First-principles data

When TiIr (Cmcm, #63) is calculated with r2SCAN, the formation energy relative to the convex hull is 9 meV atom⁻¹, the cohesion energy is 6.85 eV/atom, the DOS at the Fermi level is 0.27 per eV per atom, the bare linear specific-heat coefficient γb is 1.30 mJ/(mol K²), the crystallographic density Dx is 13.04 g cm⁻³ and the SOC-corrected formation energy is -0.940 eV/atom.

When MgV2O6 (C2/c) is calculated with r²SCAN+U, harmonic, the r2SCAN+U top-to-bottom frequency ratio of the first phonon gap (1 if gapless) is 1.12, the phonon zero-point energy EZP from r2SCAN with a Hubbard U correction is 77.2 meV atom⁻¹ and the vibrational contribution to the entropy at T = 298 K from r2SCAN with a Hubbard U correction is 168.3 J/(mol K). Experimentally, MgV2O6 (C2/m) has a standard entropy of 160.6 J/(mol K) (298 K).

We ran r²SCAN+rVV10, quasi-harmonic to first order, at constant pressure, with the electrons' part, if any on ZnAlPS (Pmm2, #25) and found that its heat capacity at constant pressure at 300 K (r2SCAN) is 86.4 J/(mol K).

We ran r2SCAN on Pt2RhGe (Fmmm, #69) and found that its formation energy relative to the convex hull is 36 meV atom⁻¹, its cohesion energy is 5.51 eV/atom, its DOS at the Fermi level is 0.86 per eV per atom, its bare linear specific-heat coefficient γb is 8.12 mJ/(mol K²), its crystallographic density Dx is 15.9 g cm⁻³ and its SOC-corrected formation energy is -0.324 eV/atom.

When LaFe2C2 (I4/mmm, #139) (biaxial ε∥ = +3%, (001) plane) is calculated with PBEsol+DMFT, the electronic specific heat coefficient is 7.175 mJ/(mol K²).

We ran PBEsol+DMFT on Hf2VW3 (P4/mmm, #123) (in the Ta2VW3 lattice) and found that its electronic specific heat coefficient is 18.378 mJ/(mol K²).

We ran r2SCAN on BaGaSi (P6_3/mmc, #194) and found that its formation energy relative to the convex hull is 0.0 meV atom⁻¹, its cohesion energy is 3.74 eV/atom, its DOS at the Fermi level is 0.40 per eV per atom, its bare linear specific-heat coefficient γb is 2.85 mJ/(mol K²) and its crystallographic density Dx is 4.87 g cm⁻³.

We ran PBEsol on TaNi2 (Immm, #71) and found that its entropy S at T = 298.15 K is 98.64 J/(mol K).

We ran PBEsol on LaNiBN (P4/nmm, #129) and found that its wavenumber of the lowest-lying optical phonon at the Brillouin zone centre (negative if imaginary) is 120.1 cm-1, its αV/3 (300 K) is 8.693 10⁻⁶/K, its mean Gruneisen parameter ⟨γ⟩ (300 K) is 1.634, its Cp at 300 K is 82.00 J/(mol K) and its entropy S at T = 298.15 K is 89.72 J/(mol K).

When Mg5Pd6Au (Immm, #71) is calculated with r2SCAN, the formation energy relative to the convex hull is 0.0 meV atom⁻¹, the cohesion energy is 3.72 eV/atom, the DOS at the Fermi level is 0.20 per eV per atom, the bare linear specific-heat coefficient γb is 5.6 mJ/(mol K²), the crystallographic density Dx is 8.45 g cm⁻³ and the SOC-corrected formation energy is -0.670 eV/atom.

When Sr2Zn2As3 (C2/m, #12) is calculated with r2SCAN, the molar heat capacity at constant volume at 50 K is 67.2 J/(mol K), the molar heat capacity at constant volume at 100 K is 128.8 J/(mol K), the molar heat capacity at constant volume at 200 K is 161.0 J/(mol K), the molar heat capacity at constant volume at 298 K is 168.0 J/(mol K), the molar heat capacity at constant volume at 600 K is 172.9 J/(mol K) and the molar heat capacity at constant volume at 1000 K is 174.3 J/(mol K).

We ran r²SCAN+U on CsFeMo2O8 (P-3) and found that its molar heat capacity at constant volume at 50 K is 64 J/(mol K), its molar heat capacity at constant volume at 100 K is 124 J/(mol K), its molar heat capacity at constant volume at 200 K is 192 J/(mol K), its molar heat capacity at constant volume at 298 K is 228 J/(mol K), its molar heat capacity at constant volume at 600 K is 274 J/(mol K) and its molar heat capacity at constant volume at 1000 K is 289 J/(mol K).

When Ti5SiB2 (I4/mcm, #140) is calculated with r2SCAN, the formation energy relative to the convex hull is 45 meV atom⁻¹, the cohesion energy is 5.74 eV/atom, the DOS at the Fermi level is 0.67 per eV per atom, the bare linear specific-heat coefficient γb is 12.64 mJ/(mol K²) and the crystallographic density Dx is 4.47 g cm⁻³.

We ran PBEsol+DMFT on the (110) surface of VWGe4 (P4/mmm) (4.6 Å film) and found that its electronic specific heat coefficient is 22.764 mJ/(mol K²).

We ran r2SCAN on Ba2Pd6CuGe (C2/m, #12) and found that its formation energy relative to the convex hull is 61 meV atom⁻¹, its cohesion energy is 4.15 eV/atom, its DOS at the Fermi level is 0.33 per eV per atom, its bare linear specific-heat coefficient γb is 7.7 mJ/(mol K²) and its crystallographic density Dx is 8.16 g cm⁻³.

We ran a learned potential, harmonic, on a structure that the potential relaxed and DFT didn't on LiSiB (F-43m, #216) and found that its first phononic band gap edge ratio from a machine-learned interatomic potential (upper/lower, 1 when there is no gap) is 1.02, its ZPE (MLIP) is 89.8 meV atom⁻¹ and its MLIP vibrational entropy S_vib at 298 K is 31.8 J/(mol K).

When MgP2 (Pna2_1, #33) is calculated with PET-OMAD-S (machine-learned potential), the wavenumber of the lowest-lying optical phonon at the Brillouin zone centre (negative if imaginary) is 67.22 cm-1, the αV/3 (300 K) is 2.303 10⁻⁶/K, the mean Gruneisen parameter ⟨γ⟩ (300 K) is 0.241, the Cp at 300 K is 64.32 J/(mol K) and the entropy S at T = 298.15 K is 74.94 J/(mol K).

We ran r2SCAN on Pd5GaSe (P4/mmm, #123) and found that its formation energy relative to the convex hull is 23 meV atom⁻¹, its cohesion energy is 4.08 eV/atom, its DOS at the Fermi level is 0.54 per eV per atom, its bare linear specific-heat coefficient γb is 8.89 mJ/(mol K²) and its crystallographic density Dx is 10.2 g cm⁻³.

When Ce3Ni4Si4 (Immm, #71) is calculated with r2SCAN, the formation energy relative to the convex hull is 0.0 meV atom⁻¹, the cohesion energy is 5.25 eV/atom, the DOS at the Fermi level is 0.91 per eV per atom, the bare linear specific-heat coefficient γb is 23.5 mJ/(mol K²) and the crystallographic density Dx is 6.75 g cm⁻³.

We ran r2SCAN on W5Mo (Cmmm, #65) and found that its formation energy relative to the convex hull is 8 meV atom⁻¹, its cohesion energy is 7.57 eV/atom, its DOS at the Fermi level is 0.39 per eV per atom, its bare linear specific-heat coefficient γb is 5.46 mJ/(mol K²), its crystallographic density Dx is 17.71 g cm⁻³ and its SOC-corrected formation energy is 0.008 eV/atom.

We ran r²SCAN, quasi-harmonic to first order, at constant pressure, with the electrons' part, if any on BaCa2(AsO4)2 (R-3, #148) and found that its heat capacity at constant pressure at 300 K (r2SCAN) is 254 J/(mol K).

When ZrRhPt6 (P4/mmm, #123) is calculated with r2SCAN, the formation energy relative to the convex hull is 58 meV atom⁻¹, the cohesion energy is 6.19 eV/atom, the DOS at the Fermi level is 0.88 per eV per atom, the bare linear specific-heat coefficient γb is 16.72 mJ/(mol K²), the crystallographic density Dx is 18.07 g cm⁻³ and the SOC-corrected formation energy is -0.514 eV/atom.

We ran r²SCAN+U on NaFeO2 (Pna2_1, #33) and found that its molar heat capacity at constant volume at 50 K is 12.8 J/(mol K), its molar heat capacity at constant volume at 100 K is 35.6 J/(mol K), its molar heat capacity at constant volume at 200 K is 64.8 J/(mol K), its molar heat capacity at constant volume at 298 K is 79.2 J/(mol K), its molar heat capacity at constant volume at 600 K is 93.6 J/(mol K) and its molar heat capacity at constant volume at 1000 K is 97.2 J/(mol K). In the lab, NaFeO2 (phase not stated) shows a heat capacity of 84.24 J/(mol K) (296.11 K).

We ran r2SCAN on LaAsS (Pnma, #62) and found that its molar heat capacity at constant volume at 50 K is 22.2 J/(mol K), its molar heat capacity at constant volume at 100 K is 48.9 J/(mol K), its molar heat capacity at constant volume at 200 K is 66.3 J/(mol K), its molar heat capacity at constant volume at 298 K is 70.8 J/(mol K), its molar heat capacity at constant volume at 600 K is 73.8 J/(mol K) and its molar heat capacity at constant volume at 1000 K is 74.4 J/(mol K).